With r2SCAN meta-GGA, we obtain for ordered TiSi0.75Ge0.25 (P2/m) a unit cell volume (8 atoms) of 119.0 Å³.
Calculations on TaNbN2 (P-6m2) with DFT (PBE) yield a unit cell volume of 42.80 Å³, a number of formula units Z of 1 and a volume per atom of 10.70 Å³.
With EAM (force field), we obtain for Fe7Co (C2/m) a unit cell volume of 186.4 Å³ and a number of atoms in the cell of 16.
Calculations on ScNiPt4Ga2 (P4/mmm) with r2SCAN meta-GGA yield a unit cell volume of 117.5 Å³ and a number of formula units Z of 1.
With DFT-LDA, we obtain for chalcopyrite CuAlSe2 a unit cell volume of 339.3 Å³ and a number of formula units Z of 4.
With HSE06 hybrid DFT, we obtain for ZrCo3Al2 (P4/mmm) a unit cell volume (Z = 1) of 75.61 Å³.
Calculations on Pd5PtGe3 (Amm2) with r2SCAN meta-GGA yield a unit cell volume (18 atoms) of 272.7 Å³.
With PET-MAD-S 1.6 (machine-learned potential), we obtain for CuSn4 (Ccce) (remark: doubtful) a unit cell volume of 498.6 Å³ and a number of atoms in the cell of 20.
With rev-vdW-DF2, we obtain for CuGaSe2 (P3m1) a unit cell volume of 92.11 Å³ and a number of formula units Z of 1.
Calculations on ordered YSc0.5In0.5N2 (Cmme) with PET-OMat-S+D3(BJ) (machine-learned potential) yield a unit cell volume of 423.8 Å³ and a number of atoms in the cell of 32.
Calculations on MgTlSbCl6 (P312) with rVV10+SOC (remark: doubtful: it relaxed to a cell whose proportions differ from the given one's by over 8%) yield a unit cell volume of 267.6 Å³ and a number of formula units Z of 1.
With r²SCAN+rVV10, we obtain for MoNi3 (Pm-3n) a unit cell volume (8 atoms) of 93.18 Å³ and a volume per atom of 11.65 Å³.
Calculations on Ba2ZrTiO6 (Fm-3m) with SevenNet-0 (machine-learned potential) yield a unit cell volume of 567.6 Å³, a number of formula units Z of 4 and a volume per atom of 14.19 Å³.
With PET-OMAD-S (machine-learned potential), we obtain for ordered PdGe0.5Si0.5 (Pmn21) a unit cell volume of 121.2 Å³, a number of atoms in the cell of 8 and a volume per atom of 15.15 Å³.
With r²SCANh, we obtain for EuWO4 (I41/a) a unit cell volume (Z = 4) of 345.4 Å³.
With r2SCAN meta-GGA, we obtain for SmMgPt (P-62m) a unit cell volume (9 atoms) of 197.5 Å³.
With HSE06 hybrid DFT, we obtain for BaAg2P4 (Fddd) a unit cell volume of 1301 Å³, a number of atoms in the cell of 56 and a volume per atom of 23.23 Å³.
Calculations on ScInAl2N4 (P2/m) with WC yield a unit cell volume of 80.72 Å³, a number of formula units Z of 1 and a volume per atom of 10.09 Å³.
With DFT (PBEsol), we obtain for ordered Mo0.5W0.5Ir3Ge4 (R3) a unit cell volume (hexagonal axes, 48 atoms) of 722.9 Å³ and a volume per atom of 15.06 Å³.
Calculations on Bi2Pd2Pt7Te6 (Cm) with r²SCAN+rVV10 yield a unit cell volume (34 atoms) of 769.1 Å³.
With PET-MAD-S 1.6 (machine-learned potential), we obtain for Ti2NbC2Si (P-6m2) a unit cell volume (Z = 2) of 148.3 Å³ and a volume per atom of 12.35 Å³.
With MACE-MPA-0 (machine-learned potential), we obtain for TiNbSi4 (Amm2) a unit cell volume of 175.3 Å³, a number of atoms in the cell of 12 and a volume per atom of 14.61 Å³.
Calculations on CsLiLaRuO6 (F-43m) with MACE-MPA-0 (machine-learned potential) yield a unit cell volume (Z = 4) of 636.8 Å³.
Calculations on InSb3Se3Te3 (Pm) with rVV10 yield a unit cell volume (10 atoms) of 307.8 Å³ and a volume per atom of 30.78 Å³.